formula & theory & remark & result \\
\hline
Fm-3m MgSe(100) on F-43m ZnS(100) & r2SCAN+rVV10 & - & work of separation 0.889 J/m²; minimum interfacial distance 2.66 Å; interface dipole -0.425 eV \\
Pt(111) on TiSi-ended Ti5Si3(10−11) (Mn5Si3 structure) & r2SCAN+rVV10 & this method failed its lab check & work of separation 5.77 J/m²; equilibrium wetting angle θ_eq 0 degrees \\
F-43m BAs(110) on Fd-3m Ge(110), fit 4 & r2SCAN+rVV10 & - & work of separation 1.81 J/m²; minimum interfacial distance 2.07 Å; interface dipole 0.856 eV \\
P21 HfZrO4(102) [ferroelectric hafnia (210)] on Pnnm RuP2(010) & r2SCAN+rVV10 & - & work of separation 1.27 J/m²; minimum interfacial distance 2.25 Å; interface dipole -0.39 eV \\
Co(0001) bonded to Li3PO4(110) & r2SCAN+rVV10 & this method failed a lab check: a work of adhesion's change between two substrates & work of separation 0.65 J/m²; work of adhesion (limited to the metal's work of cohesion) 0.65 J/m²; equilibrium wetting angle θ_eq 138 degrees \\
Pm-3m YPt3(100) on Fm-3m Rh(100), fit 2 & r2SCAN+rVV10 & - & work of separation 4.37 J/m²; minimum interfacial distance 2.59 Å; contact potential difference Φ(YPt3) − Φ(Rh) 0.0838 eV \\
Pmc21 AlInN2(010) [wurtzite (10-10)] on Fm-3m Cs2GeF6(111) & r2SCAN+rVV10 & - & work of separation 0.62 J/m²; minimum interfacial distance 2.57 Å; interface dipole 1.84 eV \\
Fm-3m CaF2(110) on Pcca BiGaO3(001) & r2SCAN+rVV10 & - & work of separation 0.624 J/m²; minimum interfacial distance 2.24 Å; interface dipole -1.19 eV \\